DFT results

When Al6Cu2MoNb3 (space group #156) (+4.5% shear strain between [11-20] and [0001]) is calculated with DFT-PBEsol, the mean density of states in a window of roughly ±0.4 eV centred on EF is 0.355 states/eV per atom, the strain energy is 10.28 meV/atom and the τ_shear is 4.936 GPa.